Sc2GaP in Cmcm, No. 63; HSE; unit cell volume (16 atoms): 311.7 Å³
Li3NbS4 in P-43m; r²SCAN+rVV10; unit cell volume: 215.3 Å³; number of formula units Z: 1
CuAl2-type AgIn2; TM; unit cell volume (Z = 4): 259.6 Å³; volume per atom: 21.63 Å³
PdRuMoO6 in P-1, No. 2; r²SCAN; unit cell volume: 203.9 Å³; number of formula units Z: 2; volume per atom: 11.33 Å³
BaCuIrO5 in C2/c, No. 15; r²SCAN+U; conventional cell volume (32 atoms): 434.6 Å³; volume per atom: 13.58 Å³
Pb7S2Se3Te2 in R3m; r²SCAN; unit cell volume (hexagonal axes, 42 atoms): 1641 Å³
Y3Sb2Se in P-3m1; PET-OMat-S (machine-learned potential); volume of the unit cell (Z = 1): 167.6 Å³
Ca6Ga2Sb in Immm, No. 71; r²SCAN; volume of the unit cell (Z = 4): 1112 Å³; volume per atom: 30.90 Å³
brizziite (NaSbO3); r²SCAN; unit cell volume (hexagonal axes): 388.8 Å³; number of formula units Z: 6
MgHg4S5 in R3m, No. 160; HSE; cell volume V (hexagonal axes): 758.7 Å³; number of formula units Z: 3; volume per atom: 25.29 Å³
Sr2MoCrO6 in P4/mmm; PET-OMat-S (machine-learned potential) (remark: not the ground state); unit cell volume: 126.8 Å³; number of formula units Z: 1
Ca4La2AlInO2 in I4/mmm, No. 139; TM; cell volume V: 473.9 Å³; number of formula units Z: 2; volume per atom: 23.69 Å³
zinc-blende GaN; LDA; unit-cell volume: 88.68 Å³; number of atoms in the cell: 8; volume per atom: 11.09 Å³
TaTiMo2 in Cmmm, No. 65; HSE; unit cell volume (Z = 2): 129.3 Å³
Rb3V2Cl9 in P63/mmc, No. 194; r²SCAN+U+rVV10; cell volume V: 734.7 Å³; number of atoms in the cell: 28
triclinic CaGe2O5; r²SCAN; volume of the conventional unit cell: 182.7 Å³; number of atoms in the cell: 16